Simulation summary

[MACE-MPA-0 (machine-learned potential)] orthorhombic BeHgCuS3 (No. 44): volume of the unit cell = 231.0 Å³, number of atoms in the cell = 12
[r²SCAN] Zn6S5Se (R3m): unit cell volume (hexagonal axes, 36 atoms) = 723.4 Å³
[SevenNet-l3i5 (machine-learned potential)] orthorhombic In4AlN5 (No. 44): volume of the unit cell (20 atoms) = 298.0 Å³
[TPSSh] orthorhombic In2AlBP4 (No. 38): volume of the conventional unit cell (Z = 2) = 328.3 Å³, volume per atom = 20.52 Å³
[PBEsol] δ′-NbN: conventional cell volume (Z = 2) = 42.46 Å³
[r2SCAN+rVV10] tetragonal CsPd10Sn2Te4 (No. 123): cell volume (17 atoms) = 403.4 Å³, volume per atom = 23.73 Å³
[PBEsol] orthorhombic Ca8Mg5Zn (No. 65): cell volume V = 869.7 Å³, number of formula units Z = 2
[r²SCAN] TiTc3 (I4/mmm): conventional cell volume = 232.3 Å³, number of atoms in the cell = 16, volume per atom = 14.52 Å³